Simulation summary

PBEsol run on Zr5CoSb3 [P63/mcm], Cu substituting for Co, 1 in 4 finished: substitution energy E_sub = -0.08 eV
vdW-DF3-opt1 run on Ag6Al2La [P4/mmm], Sn replacing Al, 1 of 8 replaced (remark: doubtful: it includes the strain energy of another functional's geometry) finished: substitution energy E_sub = -0.15 eV
PET-OMat-S (machine-learned potential) run on Ga3In4P7 [R3m], Ge replacing P (site 7 of 7), 1 of 21 replaced finished: substitution energy E_sub = 1.41 eV
HSE06 run on Al2NiTi [P3m1], Zn replacing Ni, 1 of 9 replaced finished: substitution energy E_sub = 1.11 eV
WC run on antiperovskite BiNSr3, Ge replacing N, 1 of 7 replaced (remark: doubtful: it includes the strain energy of another functional's geometry) finished: substitution energy E_sub = 3.44 eV
BEEF-vdW run on V6AlGe [Pm-3], Ga substituting for Ge, 1 in 4 (remark: doubtful: it includes the strain energy of another functional's geometry) finished: substitution energy E_sub = 0.61 eV
PET-OMat-S (machine-learned potential) run on CaIn7Pt2 [Fmmm], Pb replacing In (12-fold site), 1 of 21 replaced finished: substitution energy E_sub = 0.21 eV
PBEsol run on orthorhombic indium monosulfide, Cr replacing S, 1 of 16 replaced finished: substitution energy E_sub = 3.93 eV
PBEsol run on AlBaMgPt2 [I-4m2], Fe replacing Pt, 1 of 10 replaced finished: substitution energy E_sub = 2.98 eV
TM run on Mg3RhPd2Ga3 [P-62m], Cu substituting for Mg, 1 in 9 (remark: doubtful: it includes the strain energy of another functional's geometry) finished: substitution energy E_sub = 0.80 eV
MACE-MPA-0 (machine-learned potential) run on YSi3 [I4/mmm], W substituting for Y (17-fold site), 1 in 8 finished: substitution energy E_sub = 3.69 eV
HSE06 run on ThOPo [P4/nmm], As substituting for Po, 1 in 8 (remark: doubtful: it includes the strain energy of another functional's geometry) finished: substitution energy E_sub = 1.59 eV
SOGGA11 run on ordered In0.2Ga0.8As0.4Sb0.6 [R3m], P replacing Sb (site 3 of 3), 1 of 9 replaced (remark: doubtful: it includes the strain energy of another functional's geometry) finished: substitution energy E_sub = -0.56 eV
PBEsol run on AsHSr [P21/m], Si replacing As, 1 of 16 replaced finished: substitution energy E_sub = 2.02 eV
PBEsol run on delafossite copper indium oxide [R-3m], Ca replacing In, 1 of 7 replaced finished: substitution energy E_sub = -2.52 eV
HSE06 run on Cs2I4InRb [P2/m], Te replacing I (next to 3 Cs, 1 In and 2 Rb), 1 of 16 replaced finished: substitution energy E_sub = 1.89 eV